When CaFrP in P4/nmm, #129 is calculated with HSE, the calculated E_gap is 2.09 eV.

When Li2S (110) [Fm-3m]/CuInS2 (101) [I-42d], lattice match 2 is calculated with r²SCAN+rVV10 with HSE06 band edges, the valence band step from CuInS2 to Li2S is -1.24 eV and the conduction band step from CuInS2 to Li2S is 1.90 eV.